First-principles data

- tetragonal Cl3K7O2 (space group I4/mmm): r²SCAN+rVV10 hull distance 36 meV atom⁻¹, E_coh 3.06 eV per atom, mass density 2.07 g/cc
- orthorhombic potassium cerium uranium sulfide KCeUS4 (space group Imma): r²SCAN+rVV10 hull distance 109 meV atom⁻¹, E_coh 5.29 eV per atom, mass density 4.18 g/cc, formation energy per atom including spin-orbit coupling -1.904 eV per atom
- Re2O5(SO4)2 (space group Pbcm): r²SCAN+rVV10 hull distance 0.0 meV atom⁻¹, E_coh 4.96 eV per atom, mass density 5.02 g/cc, formation energy per atom including spin-orbit coupling -1.466 eV per atom
- trigonal AgAsO8V2 (space group P-3m1): r2SCAN hull distance 82 meV atom⁻¹, E_coh 4.93 eV per atom, mass density 4.24 g/cc
- orthorhombic strontium phosphide Sr11P10 (space group Immm): r²SCAN+rVV10 hull distance 29 meV atom⁻¹, E_coh 3.96 eV per atom, mass density 3.82 g/cc
- Cs4Au2BiSb (space group Amm2): r²SCAN+rVV10 hull distance 0.0 meV atom⁻¹, E_coh 2.59 eV per atom, mass density 6.28 g/cc, formation energy per atom including spin-orbit coupling -0.563 eV per atom
- Mg6PdO8 (space group Fm-3m): r2SCAN hull distance 0.0 meV atom⁻¹, E_coh 4.98 eV per atom, mass density 4.22 g/cc
- tetragonal zinc gold indium sulfide Zn2AuInS4 (space group I-42m): r2SCAN hull distance 85 meV atom⁻¹, E_coh 3.25 eV per atom, mass density 5.45 g/cc, formation energy per atom including spin-orbit coupling -0.669 eV per atom